Calculated properties

cubic In12AgCa4 [No. 229] by r²SCAN → reflectance (λ = 450 nm) 72 %, reflectance (λ = 550 nm) 77 %, reflectance (λ = 633 nm) 79 %, reflectance (λ = 650 nm) 79 %
Y4NiCu3 [Pmm2] by r²SCAN → reflectance (λ = 450 nm) 48 %, reflectance (λ = 550 nm) 58 %, reflectance (λ = 633 nm) 59 %, reflectance (λ = 650 nm) 59 %
Li4Hg [I4/m] by r²SCAN → reflectance (λ = 450 nm) 64 %, reflectance (λ = 550 nm) 82 %, reflectance (λ = 633 nm) 84 %, reflectance (λ = 650 nm) 84 %
Ba2ZnTcO6 [Fm-3m] by r²SCAN → reflectance (λ = 450 nm) 29 %, reflectance (λ = 550 nm) 22 %, reflectance (λ = 633 nm) 20 %, reflectance (λ = 650 nm) 21 %
tetragonal PtNi4Ca2As3 [No. 115] by r²SCAN → reflectance (λ = 450 nm) 50 %, reflectance (λ = 550 nm) 53 %, reflectance (λ = 633 nm) 58 %, reflectance (λ = 650 nm) 59 %
orthorhombic Sn2Ga3Mg8 [No. 65] by r²SCAN → reflectance (λ = 450 nm) 65 %, reflectance (λ = 550 nm) 62 %, reflectance (λ = 633 nm) 61 %, reflectance (λ = 650 nm) 61 %
monoclinic AlCo2Pr2 [No. 15] by r²SCAN → reflectance (λ = 450 nm) 60 %, reflectance (λ = 550 nm) 59 %, reflectance (λ = 633 nm) 60 %, reflectance (λ = 650 nm) 60 %
tetragonal Bi2MgY [No. 129] by r2SCAN+rVV10 → reflectance (λ = 450 nm) 50 %, reflectance (λ = 550 nm) 49 %, reflectance (λ = 633 nm) 50 %, reflectance (λ = 650 nm) 50 %
tetragonal AlGaPdNi [No. 99] by r²SCAN → reflectance (λ = 450 nm) 40 %, reflectance (λ = 550 nm) 36 %, reflectance (λ = 633 nm) 43 %, reflectance (λ = 650 nm) 46 %
tetragonal Ga2NbTi3 [No. 123] by r²SCAN → reflectance (λ = 450 nm) 49 %, reflectance (λ = 550 nm) 56 %, reflectance (λ = 633 nm) 58 %, reflectance (λ = 650 nm) 58 %
Ho2NiSn6 [Cmmm] by r²SCAN → reflectance (λ = 450 nm) 54 %, reflectance (λ = 550 nm) 57 %, reflectance (λ = 633 nm) 61 %, reflectance (λ = 650 nm) 62 %
hexagonal Sn2Rh4YCa [No. 187] by r²SCAN → reflectance (λ = 450 nm) 51 %, reflectance (λ = 550 nm) 52 %, reflectance (λ = 633 nm) 59 %, reflectance (λ = 650 nm) 59 %